Computed values

Within r2SCAN+U and HSE06, Ni₃O₁₄P₄Pb [P2₁/c] is found to have an electronic part of the relative permittivity (ε_el) of 3.19, an ionic contribution to the dielectric constant of 7.31, a n of 1.79, an optical birefringence of 0.030, a sub-bandgap reflectance of 0.080 and an electronic dipole polarizability of 25.3 Å³ per formula unit.
Within DFT-HSE06, Te₂W [P6̄m2] is found to have an electronic part of the relative permittivity (ε_el) of 12.9, a n of 3.59, an optical birefringence of 1.486, a sub-bandgap reflectance of 0.319 and an electronic dipole polarizability of 15.2 Å³ per formula unit.
Within DFT-HSE06, CaO₆V₂ [C2/m] is found to have an electronic part of the relative permittivity (ε_el) of 4.29, a n of 2.07, an optical birefringence of 0.285, a sub-bandgap reflectance of 0.122 and an electronic dipole polarizability of 13.8 Å³ per formula unit.